{"compound": "Ag2UO2F4", "space_group": "No. 12", "method": "r2SCAN", "effective mass of electrons [m_0]": 33.00}
{"compound": "K2Mg(SO4)2·6H2O", "space_group": "No. 14", "method": "r2SCAN", "rms displacement u_rms of K along [100] at T = 298 K [angstrom]": 0.158, "rms displacement of K along the b axis at 298 K [angstrom]": 0.170, "r.m.s. amplitude of thermal vibration of K along the c-axis at T = 298 K [angstrom]": 0.165, "rms displacement u_rms of Mg along [100] at T = 298 K [angstrom]": 0.124, "rms displacement of Mg along the b axis at 298 K [angstrom]": 0.124, "r.m.s. amplitude of thermal vibration of Mg along the c-axis at T = 298 K [angstrom]": 0.119}
{"compound": "SrPbGe2O6", "space_group": "Fm-3m", "system": "-0.75% uniaxial strain along [111]", "method": "r2SCAN", "mean atomic volume [Å³ per atom]": 11.2}
{"compound": "titanium monosulfide (TiS)", "space_group": "No. 187", "system": "Au substituting for Ti, 1 out of 18", "method": "SG4", "density of states N(E) averaged over approximately EF ± 0.4 eV [states/eV per atom]": 0.429}
{"compound": "Ag14Sn2Te9", "space_group": "No. 2", "method": "r2SCAN+rVV10 shifted to the HSE06 gap", "static index of refraction (electronic only)": 3.81, "high-frequency relative permittivity": 14.5, "refractive index at a wavelength of 589 nm": 4.22, "birefringence in the long-wavelength limit": 0.410, "birefringence Δn at 589 nm": 0.843, "absorption threshold for vertical transitions at α = 1 μm⁻¹ [eV]": 1.00}
{"compound": "Hf2NiRhCu2Al2", "space_group": "No. 115", "method": "r2SCAN", "Im ε_inter at ħω = 3 eV": 14, "Im ε_inter at ħω = 5 eV": 14}
{"compound": "MgTe", "space_group": "R3m", "method": "r2SCAN", "remark": "doubtful: two programs disagree under PBEsol", "lowest q = 0 optical phonon frequency ν_opt (minus sign if imaginary) [1/cm]": 37.70}
{"compound": "Ge–Si1−xGex (x = 0.65625) heterointerface, (001) orientation, at the in-plane lattice constant of Si0.5Ge0.5", "method": "HSE06 + SOC", "CBM of Si0.34375Ge0.65625 relative to Ge [eV]": -0.125, "VBM of Ge relative to Si0.34375Ge0.65625 [eV]": 0.354, "calculated energy gap of Ge [eV]": 0.681, "calculated energy gap of Si0.34375Ge0.65625 [eV]": 0.911}
{"compound": "Y2ScAu2", "space_group": "No. 127", "system": "(1 0 1)-oriented surface, thickness t = 11.8 Å", "method": "N12", "remark": "doubtful: it includes the strain energy of another functional's geometry", "surface energy per unit area [J/m2]": 1.26}
{"compound": "Sm3FeAlS7", "space_group": "P63", "system": "(21-31) surface", "method": "r2SCAN", "surface energy per unit area [J/m2]": 0.75}
{"compound": "sodium tungstate (Na2WO4)", "space_group": "No. 2", "method": "r2SCAN", "magnetization M [μB/atom]": 0.00}
{"compound": "PbTaF7", "space_group": "P21/m", "method": "r2SCAN shifted to the HSE06 gap", "static index of refraction (electronic only)": 1.69, "high-frequency relative permittivity": 2.84, "refractive index at a wavelength of 589 nm": 1.70, "birefringence in the long-wavelength limit": 0.013, "birefringence Δn at 589 nm": 0.014, "Abbe number (νd)": 54}
{"compound": "D022 niobium trialuminide", "method": "OFR2", "density of states N(E) averaged over approximately EF ± 0.4 eV [states/eV per atom]": 0.167}
{"compound": "CaAl2P2", "space_group": "No. 166", "method": "PET-OMAD-S (machine-learned potential)", "bulk elastic modulus [GPa]": 68}
{"compound": "ordered Zr0.5Ti0.5TaMo3", "space_group": "No. 38", "method": "HSE06", "remark": "doubtful: it includes the strain energy of another functional's geometry", "formation energy per atom [eV/atom]": 0.00}
{"compound": "BaTcN3", "space_group": "No. 63", "method": "r2SCAN+rVV10", "remark": "doubtful: the average over energy may be far from the value at the Fermi level itself, and can even change the other way", "density of states N(E) averaged over approximately EF ± 0.2 eV [states/eV per atom]": 0.337}
{"compound": "Zr5NiSn3", "space_group": "P63/mcm", "method": "PBEsol", "formation energy per atom [eV/atom]": -0.63}
{"compound": "CaAg2Au4Al", "space_group": "No. 166", "method": "r2SCAN", "unscreened Drude plasma frequency ħω_p [eV]": 6.00, "lowest unscreened intraband plasma energy over electric-field directions [eV]": 4.72, "lowest plasmon energy [eV]": 11.29, "localized surface plasmon resonance quality factor −ε1/ε2 at 633 nm": 1.1, "solar-weighted absorptance of an optically thick sample [%]": 24, "fraction of daylight transmitted by a 10-nm-thick film [%]": 27}
{"compound": "CsBa2ReO6", "space_group": "No. 148", "method": "r2SCAN shifted to the HSE06 gap", "ordinary refractive index at 589 nm": 2.16, "refractive index n in the crystallographic c direction at λ = 589 nm": 2.18}
{"compound": "Fr3NaBr4", "space_group": "No. 65", "method": "r2SCAN shifted to the HSE06 gap + SOC", "absorption threshold for vertical transitions at α = 1 μm⁻¹ [eV]": 4.54, "calculated energy difference ΔE (absorption onset minus band gap) [eV]": 0.21, "absorption threshold for vertical transitions at α = 10 μm⁻¹ [eV]": 5.65, "α_direct at λ = 589 nm [per μm]": 0.00, "theoretical maximum power conversion efficiency of a 0.5 μm thick solar cell from direct absorption [%]": 0.0}
{"compound": "ordered Sn0.5Ge0.5As", "space_group": "No. 46", "method": "r2SCAN", "Ge–As nearest-neighbor distance [angstrom]": 2.52, "Sn–As nearest-neighbor distance [angstrom]": 2.68}
{"compound": "Pa2PuS3", "space_group": "No. 12", "method": "HSE06", "calculated band gap [eV]": 0.00}
{"compound": "AmHf(BO3)2", "space_group": "No. 167", "method": "HSE06", "calculated minimum direct band gap [eV]": 2.44}
{"compound": "Y2Rh5Zn5", "space_group": "No. 47", "method": "r2SCAN", "unscreened Drude plasma frequency ħω_p [eV]": 4.24, "lowest unscreened intraband plasma energy over electric-field directions [eV]": 2.79, "lowest plasmon energy [eV]": 13.19, "localized surface plasmon resonance quality factor −ε1/ε2 at 633 nm": 0.49, "solar-weighted absorptance of an optically thick sample [%]": 36, "fraction of daylight transmitted by a 10-nm-thick film [%]": 25}